Simulation summary

crystal, space group, functional, remark, total magnetic moment per formula unit [μ_B]
Mn₂CoGe₂ (manganese cobalt germanide), Amm2, r2SCAN meta-GGA, -, 7.77
SiAs12O20, I-4, HSEsol, -, 0.00
NbFe, Pm-3m, SCAN, -, 1.12
Fe-Ga-Zn compound Fe₃GaZn₂, P4/mmm, DFT (PBEsol), doubtful; another spin order may be lower, 5.9
potassium aluminum carbonate hydroxide, Cmcm, HSE06 hybrid DFT, -, 0.00
BaCu₂P₂ (barium copper phosphide), I4/mmm, DFT (PBEsol), -, 0.00
PdPtNi2, Cmmm, DFT-LDA, -, 2.00
Ce₄O₅ (cerium oxide), I4/m, r2SCAN meta-GGA, -, 0.00